First-principles data

| formula | space group | functional | result |
|---|---|---|---|
| dizirconium silicide | R-3m | PBE | cell volume (hexagonal axes, Z = 3) 195.7 Å³ |
| strontium iodide | R-3m | MACE-MPA-0+D3(BJ) (machine-learned potential) | conventional cell volume (hexagonal axes) 808.6 Å³; number of atoms in the cell 18 |
| TlCrVO4 | Pmmn | PBE+U | cell volume V 415.2 Å³; number of atoms in the cell 28; volume per atom 14.83 Å³ |
| NiCu2In5Sn | P4/mbm | r2SCAN | conventional cell volume (Z = 4) 689.4 Å³ |
| GaZnInO4 | R3m | PBE | unit cell volume (hexagonal axes, Z = 3) 258.6 Å³ |
| perovskite KCoF3 | Pm-3m | r²SCAN+U, at 300 K with vibrations | cell volume V 68.30 Å³; number of formula units Z 1; volume per atom 13.66 Å³ |
| TlYS2 | R3m | OFR2 | conventional cell volume (hexagonal axes, 12 atoms) 305.2 Å³ |
| Hf3Au3Zn3Al2Ga | P-1 | PBEsol | volume of the unit cell 399.3 Å³; number of formula units Z 2; volume per atom 16.64 Å³ |